Calculated properties

crystal, symmetry, functional, volume at 300 K with vibrations by r2SCAN+U [Å³ per atom]
O32 V25, "P1, no. 1", "r2SCAN+U, at 300 K with vibrations", 10.56